Computed values

| Crystal | Symmetry | System | Functional | Remark | Result | measured |
|---|---|---|---|---|---|---|
| C12 F23 Hg1 | P-1 | - | hybrid DFT (HSE06) | - | theoretical E_gap with SO coupling 5.23 eV | - |
| brownmillerite-type Ca2FeGaO5 | - | - | r2SCAN+U | - | one-dimensional r.m.s. amplitude of vibration of calcium atoms at 298 K 0.087 Å; one-dimensional r.m.s. amplitude of vibration of iron atoms at 298 K 0.072 Å; one-dimensional r.m.s. amplitude of vibration of gallium atoms at 298 K 0.068 Å; one-dimensional r.m.s. amplitude of vibration of oxygen atoms at 298 K 0.086 Å | - |
| F6 Na1 Pb1 Rb1 | P312 | - | DFT (r2SCAN) | - | closest Pb–F contact distance 2.08 Å; closest Na–F contact distance 2.30 Å; closest Rb–F contact distance 2.83 Å | - |
| Pt1 Se2 | Pbca | - | r2SCAN+rVV10 | - | ratio of bulk modulus to shear modulus 2.30; longitudinal elastic wave velocity (vl) 2.88 km s⁻¹; vt 1.51 km s⁻¹; average elastic wave velocity vm 1.69 km s⁻¹; Debye temp. 177 K; lower limit of lattice thermal conductivity 0.41 W/m-K | - |
| Al1 Ge2 Ru3 | P4/mmm | - | DFT (r2SCAN) | - | absolute value of the nuclear quadrupole coupling constant of germanium 3.65 MHz; highest nuclear quadrupole resonance frequency of germanium 0.608 MHz | - |
| Bi1 O6 Ta1 Ti1 | P-31c | - | r2SCAN shifted to the HSE06 gap | - | long-wavelength refractive index 2.31; ion-clamped dielectric constant 5.35; index of refraction at 589 nm 2.41; long-wavelength Δn 0.048; birefringence value (Δn) at λ = 589 nm 0.045; Abbe number 18 | - |
| Bi2 S3 Sb2 | R-3m | electrons | r2SCAN + SOC | The undoped crystal's own electrons and holes change the coefficient by 10 μV/K or more up to 10¹⁸ per cm³ at 300 K, up to 10¹⁹ at 600 K and up to 10²⁰ at 900 K, and the second set's often at heavier doping and lower temperature too. Those values hang on the gap, and on giving electrons and holes the same relaxation time. r2SCAN usually makes a gap too narrow. HSE06 gives these bands a gap of 0.20 eV | maximum PF/τ at 300 K with a Seebeck coefficient of at least 100 μV/K in magnitude 13 ×10¹⁰ W/(m K² s) | - |
| C11H12O6 | P-1 | - | r2SCAN+rVV10 shifted to the HSE06 gap | - | refractive index at 589 nm in a direction 21° from the b axis 1.55; refractive index at 589 nm in a direction 29° from the a axis 1.81; 589 nm refractive index for polarization 27° off the c-axis 1.96 | - |
| In1 N1 | - | - | RPBE | - | a-axis lattice constant 3.611 Å; c lattice constant 5.836 Å | a = 3.533, c = 5.693 Å (hexagonal) |
| Rh4 Sc1 Zn3 | R-3m | - | DFT (r2SCAN) | - | electric field gradient Vzz at Sc -0.09 ×10²¹ V/m²; EFG asymmetry parameter η at the Sc site 0.00; absolute value of the nuclear quadrupole coupling constant of scandium 0.473 MHz; highest nuclear quadrupole resonance frequency of scandium 0.101 MHz | - |
| C14H12CuN6NiO2 | C2/c | - | r2SCAN+rVV10 | - | electric field gradient Vzz at Cu -14.8 ×10²¹ V/m²; EFG asymmetry parameter η at the Cu site 0.28; absolute value of the nuclear quadrupole coupling constant of copper 78.9 MHz; highest nuclear quadrupole resonance frequency of copper 40.0 MHz; electric field gradient Vzz at Ni -4.88 ×10²¹ V/m²; EFG asymmetry parameter η at the Ni site 0.00 | - |
| Nb1 Ta1 Ti1 Zr1 | F-43m | - | DFT (r2SCAN) | - | unscreened Drude plasma energy 5.81 eV; position of the lowest plasmon resonance 9.87 eV; localised surface plasmon Q factor (−ε1/ε2) for 633 nm light 0.28; solar absorptance αs (opaque) 37 %; luminous transmittance of a 10 nm thick film 34 %; mean interband ε″ (800–2500 nm) 36 | - |
| Cd1 K2 Si1 Te4 | - | (100) film, thickness: approx. 13 Å, indexing: ordered cell | DFT (LDA) | - | electron affinity 4.1 eV | - |
| LaAgSeTe | R-3m | - | DFT (PBEsol) | - | average electron effective mass 0.35 m0 | - |
| Ge1 Hf2 Sb3 | P-4m2 | - | DFT (r2SCAN) | - | 400–700 nm absorption cross section per volume of a sphere in water in the small-particle limit 10 μm²/μm³; 700–1350 nm absorption cross section per volume of a sphere in water in the small-particle limit 4.4 μm²/μm³ | - |
| C10H10O6 | P-1 | - | r2SCAN+rVV10 | - | closest H–O contact distance 1.02 Å; closest C–H contact distance 1.08 Å; closest C–O contact distance 1.23 Å | - |